DFT results

With r2SCAN, we obtain for Mn2GaGe (space group I4mm) a total spin moment of 0.0 μB/formula unit.
Calculations on TcOs3 (space group P6_3/mmc, #194) with r2SCAN yield a total spin moment of 0.00 μB/formula unit.
Calculations on Re3Ge (space group Pm-3n, #223) with r2SCAN yield a total spin moment of 0.00 μB/formula unit.
With r²SCAN+rVV10, we obtain for CaI3(SCN) (space group Pmn2_1, #31) a total spin moment of 0.00 μB/formula unit.